{"formula": "ordered zinc blende SiGe", "case": "interstitial Sb diffusion, charge state +1", "xc": "RPA+ on r2SCAN's orbitals", "remark": "In r2SCAN a form with the displaced host atom further from the guest, or the host further rearranged, lies up to 0.2 eV below the lowest compact form; In r2SCAN the search met a form with two or more host atoms on other elements' sites, 1.3 eV under the path's top", "migration energy barrier for 3D percolation [eV]": 0.99}
{"formula": "HfO2", "sg": "P21/c", "case": "Cr migration by the interstitial mechanism, monoclinic, charge +3, unpaired electrons: 3", "xc": "hybrid DFT (HSE06)", "migration barrier along [1 0 1] [eV]": 2.55}
{"formula": "hexagonal Mn3Sn", "sg": "#194", "case": "Va_Mn migration, path: the easiest", "xc": "r2SCAN on a learned potential's paths", "migration barrier [eV]": 0.72}